Calculated properties

formula  space group  functional  photon energy at which transitions between bands give an ε2 of 1 for the best-conducting or the mean polarisation [eV]  energy of the lowest plasmon for the best-conducting or the mean polarisation [eV]
Hf2 Se6 Tl1  #71  r2SCAN+rVV10, for the best-conducting or the mean polarisation  1.29  18.94
rock-salt GaTe  Fm-3m  r2SCAN+rVV10, for the best-conducting or the mean polarisation  1.42  1.59
K1 Se4 Th1  #47  r2SCAN+rVV10, for the best-conducting or the mean polarisation  1.47  4.13
I2 Rb3  #166  r2SCAN, for the best-conducting or the mean polarisation  5.49  1.30